GeBi$_2$S$_2$Te$_2$ (space group Imm2)
functional: GGA-PBE
unit cell volume: 434.4 Å³
number of formula units Z: 2
volume per atom: 31.03 Å³